formula  symmetry  system  functional  remark  result
C₁₈H₂₀CoN₄O₆  No. 2  -  r2SCAN+rVV10  -  hole mass along an axis tilted 3° from [101] 24 m_0
C₇H₇N₁₃O₇  No. 2  -  r2SCAN+rVV10  -  volume 9.5 Å³/atom
m-ZrO₂  -  Ti_Zr–Ga_Zr pair  HSE  the host may rearrange around Ga_Zr–Ti_Zr(+2); a level of Ga_Zr–Ti_Zr may be missing; another spin is within 0.1 eV  net magnetic moment of the defect with charge +2 3 Bohr magnetons
α-Tb₂S₃  -  at 300 K  r²SCAN  -  median mean free path of heat-carrying phonons 23 nm; median speed of heat-carrying phonons 2.3 km/s; κ-weighted median phonon relaxation time 8.8 ps